Simulation summary

At the rev-vdW-DF2 level, MoWSSe3 (P3m1) shows a unit-cell volume of 119.1 Å³ and a number of formula units Z of 1.
According to r²SCAN, Hg2SnSiP4 (Aem2) has a unit cell volume of 747.7 Å³, a number of atoms in the cell of 32 and a volume per atom of 23.37 Å³.
At the r²SCAN level, SiP (P4_2/m) shows a unit cell volume (24 atoms) of 586.1 Å³.
According to r2SCAN+SOC, Y2Cu4As5 (I4/mmm) has a unit cell volume of 390.7 Å³ and a number of formula units Z of 2.
According to r2SCAN+rVV10, Y4SbS2 (Cmcm) has a unit cell volume (28 atoms) of 687.1 Å³ and a volume per atom of 24.54 Å³.
According to r²SCAN, Na3VO4 (I-42m) has a cell volume of 219.0 Å³, a number of atoms in the cell of 16 and a volume per atom of 13.69 Å³.
According to rev-vdW-DF2, GaB5N3As3 (P-6m2) has a unit cell volume of 166.5 Å³ and a number of atoms in the cell of 12.
At the LDA level, Ge3Te4 (C2/m) shows a cell volume V of 380.6 Å³ and a number of atoms in the cell of 14.
According to r²SCAN, ZrAl3-type Pd3In (I4/mmm) has a volume of the unit cell of 255.6 Å³ and a number of formula units Z of 4.
At the GGA-PBE level, DyPdSn2 (Cmcm) shows a volume of the unit cell of 368.6 Å³ and a number of atoms in the cell of 16.
According to HSE, LaBrClI (Pm) has a unit cell volume of 259.1 Å³, a number of atoms in the cell of 8 and a volume per atom of 32.38 Å³.
At the r²SCAN level, BaMnPdAs2 (I-4m2) shows a conventional cell volume of 226.0 Å³ and a number of formula units Z of 2.
According to PET-OMat-S (machine-learned potential), rock-salt MnO (Fm-3m) (remark: not the ground state) has a cell volume (8 atoms) of 92.03 Å³.
At the HSE level, sarcopside Fe3(PO4)2 (P2_1/c) shows a cell volume (Z = 2) of 304.2 Å³.
At the r2SCAN+rVV10 level, LiZrS2 (R-3m) shows a unit cell volume (hexagonal axes) of 209.4 Å³, a number of formula units Z of 3 and a volume per atom of 17.45 Å³.
According to GGA-PBEsol, ScCu3In2O6 (C2/m) has a unit cell volume of 321.0 Å³ and a number of formula units Z of 2.